Simulation summary

LDA run on Au3Al (Immm, #71) finished: cell volume V = 129.2 Å³, number of atoms in the cell = 8